Calculated properties

Hf2Y2O5Se2 in I4/mmm / r2SCAN+rVV10 / average volume per atom: 17 A^3/atom
rubidium mercury uranium iodide (Rb2Hg2UI6) in C2/m / r2SCAN+rVV10 / average volume per atom: 45 A^3/atom
barium platinum indium germanide (BaPtIn2Ge) in I4mm / r²SCAN / average volume per atom: 25 A^3/atom
intermetallic Ti4Ir5Cu in P4/mmm / r²SCAN / average volume per atom: 14 A^3/atom